First-principles data

| Formula | Space group | Case | Method | Remark | Result |
|---|---|---|---|---|---|
| Al3AsSb2 | Imm2 | -3% biaxial strain in the (001) plane, other dimensions held | PBE | doubtful | static k value 12.4 |
| NbIO6 | P21/c | - | r²SCAN+D4 | - | magnetization M 0.00 μB per atom |
| B1 scandium monoantimonide | - | -1% equibiaxial strain in (110) | MACE-MPA-0 (machine-learned potential) | - | strain energy E_s 2.091 meV per atom; mean in-plane stress (negative in compression) -1.334 GPa |
| Cu₃CoN | R3m, rhombohedral | - | PBEsol | - | calculated E_g 0.00 eV |
| zinc silicon nitride | P3m1, trigonal | -2% equibiaxial strain in (0001) | PBEsol | - | elastic tensor component C13 105.7 GPa; elastic tensor component C33 446.6 GPa; elastic tensor component C44 72.75 GPa; strain energy E_s 11.81 meV per atom; mean in-plane stress (negative in compression) -8.706 GPa; VRH Poisson's ratio 0.295 |
| CSi₅ | I4̄m2, tetragonal | - | PET-OMAD-S (machine-learned potential) | without LO-TO splitting | highest Γ-point phonon frequency 596 cm-1 |
| L12 PtCu₃ | - | - | PBE | doubtful | DOS near E_F (about ±0.2 eV) 0.463 states/eV per atom; ⟨v_F⟩ 5.173 10⁵ m/s |
| Y2PS | P4/mmm | - | LDA | - | cell volume per atom 20.6 Å^3/atom |
| HfRhGe | Pnma | - | r2SCAN | - | B_0 188 GPa |
| TlZnVO4 | P63 | - | r2SCAN | - | ρ 5.36 g cm⁻³; ΔE vs. competing phases 5 meV per atom; cohesive energy 4.80 eV per atom |
| Cs₂BaAsI | P6₃/mmc, hexagonal | - | PBE | - | ρ 3.23 g cm⁻³; ΔE vs. competing phases 163 meV per atom; cohesive energy 2.45 eV per atom; density of states at the Fermi level 0.19 per eV per atom |
| PbSe2 | P42/mnm | - | PBE | - | DOS near E_F (about ±0.2 eV) 0.652 states/eV per atom |